Computed values

| compound | case | functional | remark | result |
|---|---|---|---|---|
| Ca10Mg10Si20O60 glass (at.%) | Cu(Mg) | HSE06 | this method missed its lab check; a learned potential made the glass; HSE06 spreads holes too much in silica | trap level σ over sites (vertical transition +1 → 0, energies from E_v) 0.22 eV; trap level σ over sites (vertical transition 0 → -1, energies from E_v) 0.43 eV; trap level σ over sites (vertical transition -1 → 0, energies from E_v) 0.66 eV |
| La20Al20O60 glass (at.%) | Co(Al) | HSE06 | this method missed its lab check; a learned potential made the glass; only 3 of 6 sites gave a value; often inside a band | trap level σ over sites (vertical transition 0 → +1, energies from E_v) 0.06 eV |